Computed values

crystal  symmetry  theory  result
Ta8Ni3Pt  Ibam  PET-OMat-S (machine-learned potential)  volume of the unit cell (48 atoms) 776.2 Å³
ScSiBi4  P2_1/m  r2SCAN+rVV10  volume of the unit cell 331.1 Å³; number of atoms in the cell 12
K4MoO5  P-1  r2SCAN meta-GGA  volume of the unit cell 354.0 Å³; number of formula units Z 2
Mg2Pb2SnS5  R3m  r2SCAN meta-GGA  volume of the unit cell (hexagonal axes, 30 atoms) 678.8 Å³